First-principles data

| compound | space group | system | theory | remark | result |
|---|---|---|---|---|---|
| Al2GeTe4 | #82 | n-type carriers | HSE06 + spin-orbit coupling | - | maximum PF/τ at 300 K 6.6 ×10¹⁰ W/(m K² s); maximum PF/τ at 600 K 23 ×10¹⁰ W/(m K² s); maximum PF/τ at 900 K 43 ×10¹⁰ W/(m K² s) |
| AsLaS | #62 | p-type conduction | r2SCAN + spin-orbit coupling | The undoped crystal's own electrons and holes change the coefficient by 10 μV/K or more up to 10¹⁸ per cm³ at 300 K, up to 10¹⁹ at 600 K and up to 10²⁰ at 900 K, and the second set's often at heavier doping and lower temperature too. Those values, of which some even have their sign reversed, hang on the gap, and on giving electrons and holes the same relaxation time. r2SCAN usually makes a gap too narrow. HSE06 gives these bands a gap of 0.10 eV | maximum S²σ/τ at 600 K for abs(S) ≥ 100 μV/K 11 ×10¹⁰ W/(m K² s) |
| Zr2Ni2InBi | I-42d | holes | HSE06 + spin-orbit coupling | - | maximum PF/τ at 300 K 16 ×10¹⁰ W/(m K² s); maximum PF/τ at 600 K 38 ×10¹⁰ W/(m K² s); maximum PF/τ at 900 K 54 ×10¹⁰ W/(m K² s) |
| Ca4OP2 | #139 | p-type conduction | r2SCAN + spin-orbit coupling | - | maximum S²σ/τ at 300 K for abs(S) ≥ 100 μV/K 9.9 ×10¹⁰ W/(m K² s) |